Computed values

At the r²SCAN with HSE06's shift level, Ge₀.₂₈Sb₀.₃₅Te₀.₃₇ glass (remark: a learned potential made the glass; this method failed a lab check: Tauc gap, between like materials) shows a calculated Tauc optical gap of 0.286 eV.